| compound | space group | system | theory | remark | surface energy [J/m2] |
|---|---|---|---|---|---|
| monoclinic Ag$_{15}$CuGa$_{8}$B$_{8}$O$_{32}$ | C2 | (011)-oriented surface | r2SCAN meta-GGA | may be polar | 0.6 |
| tetragonal SrYCuFeO$_{5}$ | P4mm | (001)-oriented surface | r2SCAN+U | may be polar | 1.4 |
| rhombohedral RhTi$_{3}$S$_{6}$ | R-3 | (0001)-oriented surface | r2SCAN meta-GGA | - | 0.6 |
| CaAl$_{2}$O$_{4}$-II | - | (10-1)-oriented surface | r2SCAN meta-GGA | perhaps lowered by a distortion | 1.3 |
| TbMn6Sn6 | P6/mmm | (10-11) surface, ending in 2 Sn over 3 Mn | r2SCAN meta-GGA | - | 0.9 |
| orthorhombic La$_{2}$Hg$_{5}$Ga$_{3}$ | Cmmm | (010)-oriented surface | r2SCAN meta-GGA | - | 0.4 |
| tetragonal YRh$_{2}$B$_{2}$C | I4/mmm | (100)-oriented surface, 3.7 Å film | DFT-LDA | doubtful: it includes the strain energy of another functional's geometry | 2.2 |
| Mg2CdHgTe4 | P3m1 | (11-20) surface, 11.4 Å film | PET-OMAD-S (machine-learned potential) | - | 0.2 |
| NaCl-type SnS | - | (210)-oriented surface, top layer a half layer of SnS, then SnS | r2SCAN meta-GGA | - | 0.2 |
| antipolar orthorhombic HfO$_{2}$ | - | (121)-oriented surface | r2SCAN meta-GGA | - | 1.4 |
| tetragonal ordered Hf$_{0.5}$Zr$_{0.5}$TiP | I4mm | (001)-oriented surface | r2SCAN meta-GGA | - | 2.2 |
| orthorhombic Zr$_{2}$TiGeO$_{8}$ | Imm2 | (100)-oriented surface, 9.9 Å film | LDA+U | doubtful: it includes the strain energy of another functional's geometry | 1.3 |
| rhombohedral CoAg$_{2}$Cu | R3m | (11-20)-oriented surface, 6.8 Å film | r2SCAN meta-GGA | - | 1.1 |
| orthorhombic MgPb$_{2}$SSe$_{2}$ | Imm2 | (100)-oriented surface, 10.2 Å film | vdW-DF3-opt2 | doubtful: it includes the strain energy of another functional's geometry | 0.7 |
| hexagonal ZrReSi | P-62m | (20-21)-oriented surface | r2SCAN meta-GGA | - | 2.7 |
| alpha-TeO$_{2}$ | - | (100)-oriented surface | r2SCAN meta-GGA | - | 0.5 |
| orthorhombic Sc$_{4}$GeTe$_{3}$ | Cmmm | (201)-oriented surface, top layer Sc, then Sc$_{2}$GeTe$_{3}$ | r2SCAN meta-GGA | - | 0.5 |
| rock-salt SrTe | Fm-3m | (100)-oriented surface | r2SCAN+rVV10 | - | 0.4 |
| Rb2Pd3Se4 | Fddd | (001) surface, ending in Rb over 2 Se | r2SCAN+rVV10 | - | 0.2 |
| CsNa2As | Pmmn | (101) surface | r2SCAN+rVV10 | - | 0.3 |
| YTa2O5N | P21 | (001) surface | r2SCAN meta-GGA | may be polar | 1.5 |
| cubic Ba$_{2}$IrO$_{6}$ | Fm-3m | (111)-oriented surface, 14.0 Å film | MACE-MPA-0 (machine-learned potential) | - | 0.2 |
| triclinic Na$_{3}$CoO$_{3}$ | P-1 | (100)-oriented surface, top layer Na, then Co | r2SCAN+U | - | 0.7 |
| Hg3Cd7F20 | C2/m | (001) surface | r2SCAN+rVV10 | - | 0.6 |